Computed values

Co3 Rh3 V2 [Pmmm] by r²SCAN → states at the Fermi level 0.63 per eV per atom
Ir1 La2 Pd1 Si4 [Amm2] by r²SCAN → states at the Fermi level 0.43 per eV per atom